When ordered CaIn0.75Ga0.25 in P4/mmm is calculated with r2SCAN, the reflectance (450 nm) is 57 %, the reflectance (550 nm) is 60 %, the reflectance (633 nm) is 70 % and the reflectance (650 nm) is 70 %.

We ran r2SCAN on Al5GaRh6 in Cmmm and found that its reflectance (450 nm) is 43 %, its reflectance (550 nm) is 43 %, its reflectance (633 nm) is 46 % and its reflectance (650 nm) is 47 %.

We ran r²SCAN+rVV10 on In4IrS2 in C2/m and found that its reflectance (450 nm) is 35 %, its reflectance (550 nm) is 33 %, its reflectance (633 nm) is 35 % and its reflectance (650 nm) is 36 %.

We ran r2SCAN on H3LiMn in Pmmn and found that its reflectance (450 nm) is 27 %, its reflectance (550 nm) is 31 %, its reflectance (633 nm) is 34 % and its reflectance (650 nm) is 36 %.

When Ag3Cu4 in I4/mmm is calculated with r2SCAN, the reflectance (450 nm) is 64 %, the reflectance (550 nm) is 72 %, the reflectance (633 nm) is 83 % and the reflectance (650 nm) is 85 %.

When CaEu2AsBr3 in P4/mmm is calculated with r²SCAN+rVV10, the reflectance (450 nm) is 18 %, the reflectance (550 nm) is 19 %, the reflectance (633 nm) is 19 % and the reflectance (650 nm) is 19 %.

We ran r2SCAN on Au2Rb5Te in I4/mcm and found that its reflectance (450 nm) is 27 %, its reflectance (550 nm) is 18 %, its reflectance (633 nm) is 10 % and its reflectance (650 nm) is 8 %.

When C2Mn5 in C2/c is calculated with r2SCAN, the reflectance (450 nm) is 48 %, the reflectance (550 nm) is 52 %, the reflectance (633 nm) is 53 % and the reflectance (650 nm) is 54 %.

We ran r2SCAN on Ca2Pd9Zr in P4/mmm and found that its reflectance (450 nm) is 54 %, its reflectance (550 nm) is 56 %, its reflectance (633 nm) is 53 % and its reflectance (650 nm) is 52 %.

When Ca2La4O2Sb3 in I4/mmm is calculated with r²SCAN+rVV10, the reflectance (450 nm) is 36 %, the reflectance (550 nm) is 30 %, the reflectance (633 nm) is 22 % and the reflectance (650 nm) is 22 %.

We ran r2SCAN on Ag3Mg2Zn4 in C2/m and found that its reflectance (450 nm) is 75 %, its reflectance (550 nm) is 78 %, its reflectance (633 nm) is 77 % and its reflectance (650 nm) is 77 %.

When IrB3 in P-6m2 is calculated with r2SCAN, the reflectance (450 nm) is 24 %, the reflectance (550 nm) is 39 %, the reflectance (633 nm) is 43 % and the reflectance (650 nm) is 44 %.

When Cu2InMg2 in P4/mbm is calculated with r2SCAN, the reflectance (450 nm) is 81 %, the reflectance (550 nm) is 84 %, the reflectance (633 nm) is 85 % and the reflectance (650 nm) is 84 %.

When MoSbTa in P4/nmm is calculated with r²SCAN+rVV10, the reflectance (450 nm) is 47 %, the reflectance (550 nm) is 57 %, the reflectance (633 nm) is 57 % and the reflectance (650 nm) is 56 %.

When Ge2Mn2Sc in I4/mmm is calculated with r2SCAN, the reflectance (450 nm) is 47 %, the reflectance (550 nm) is 49 %, the reflectance (633 nm) is 46 % and the reflectance (650 nm) is 46 %.

We ran r²SCAN+rVV10 on AsSe4Ti in C2/m and found that its reflectance (450 nm) is 34 %, its reflectance (550 nm) is 37 %, its reflectance (633 nm) is 38 % and its reflectance (650 nm) is 38 %.

When MoPt2Si3 in Pmc2_1 is calculated with r2SCAN, the reflectance (450 nm) is 44 %, the reflectance (550 nm) is 44 %, the reflectance (633 nm) is 47 % and the reflectance (650 nm) is 47 %.

When Sr2Pt3Sn in R-3m is calculated with r2SCAN, the reflectance (450 nm) is 53 %, the reflectance (550 nm) is 61 %, the reflectance (633 nm) is 65 % and the reflectance (650 nm) is 66 %.

We ran r2SCAN on SrMgPd2Si2 in P-3m1 and found that its reflectance (450 nm) is 30 %, its reflectance (550 nm) is 65 %, its reflectance (633 nm) is 71 % and its reflectance (650 nm) is 71 %.

When Pt2Sn3 in P63/mmc is calculated with r2SCAN, the reflectance (450 nm) is 64 %, the reflectance (550 nm) is 58 %, the reflectance (633 nm) is 57 % and the reflectance (650 nm) is 58 %.

When Mg7Pd2In2 in Immm is calculated with r2SCAN, the reflectance (450 nm) is 75 %, the reflectance (550 nm) is 68 %, the reflectance (633 nm) is 62 % and the reflectance (650 nm) is 61 %.

When GaPd in P2_13 is calculated with r2SCAN, the reflectance (450 nm) is 51 %, the reflectance (550 nm) is 62 %, the reflectance (633 nm) is 56 % and the reflectance (650 nm) is 54 %.

We ran r2SCAN on B2Ru5TaY2 in P4/mbm and found that its reflectance (450 nm) is 52 %, its reflectance (550 nm) is 49 %, its reflectance (633 nm) is 44 % and its reflectance (650 nm) is 43 %.

We ran r2SCAN on Fe2IrNi in Cmmm and found that its reflectance (450 nm) is 63 %, its reflectance (550 nm) is 66 %, its reflectance (633 nm) is 64 % and its reflectance (650 nm) is 63 %.

When Al2CuSr2 in Immm is calculated with r2SCAN, the reflectance (450 nm) is 52 %, the reflectance (550 nm) is 57 %, the reflectance (633 nm) is 56 % and the reflectance (650 nm) is 58 %.

We ran r2SCAN on YPd5Ga7 in Imm2 and found that its reflectance (450 nm) is 50 %, its reflectance (550 nm) is 53 %, its reflectance (633 nm) is 58 % and its reflectance (650 nm) is 59 %.

We ran r2SCAN on NbRuSi in Pnma and found that its reflectance (450 nm) is 51 %, its reflectance (550 nm) is 55 %, its reflectance (633 nm) is 56 % and its reflectance (650 nm) is 57 %.

When AlIn3Sr2Zn4 in P-4m2 is calculated with r2SCAN, the reflectance (450 nm) is 54 %, the reflectance (550 nm) is 59 %, the reflectance (633 nm) is 55 % and the reflectance (650 nm) is 54 %.

When DyPd2Si in Pnma is calculated with r2SCAN, the reflectance (450 nm) is 46 %, the reflectance (550 nm) is 53 %, the reflectance (633 nm) is 54 % and the reflectance (650 nm) is 53 %.

When CRhRu2Sc in P4/mmm is calculated with r2SCAN, the reflectance (450 nm) is 52 %, the reflectance (550 nm) is 52 %, the reflectance (633 nm) is 48 % and the reflectance (650 nm) is 48 %.

We ran r2SCAN on Cr2Ir3Zn in P4/mmm and found that its reflectance (450 nm) is 59 %, its reflectance (550 nm) is 62 %, its reflectance (633 nm) is 64 % and its reflectance (650 nm) is 65 %.

We ran r²SCAN+rVV10 on Au5Sb2Sn2 in C2/m and found that its reflectance (450 nm) is 62 %, its reflectance (550 nm) is 63 %, its reflectance (633 nm) is 63 % and its reflectance (650 nm) is 63 %.